{"formula": "T-yttrium niobate", "xc": "BEEF-vdW", "cell volume V (Z = 4) [Å³]": 307.2}
{"formula": "Mn4AlSn2Sb2", "sg": "#10", "xc": "r2SCAN", "unit cell volume [Å³]": 369.2, "number of formula units Z": 2, "volume per atom [Å³]": 20.51}
{"formula": "Sr3Zn3Sb4", "sg": "#220", "xc": "r2SCAN", "cell volume (Z = 4) [Å³]": 1071}
{"formula": "TaNbSe2Cl2", "sg": "Pmn21", "xc": "optB86b-vdW", "cell volume V [Å³]": 249.4, "number of formula units Z": 2, "volume per atom [Å³]": 20.78}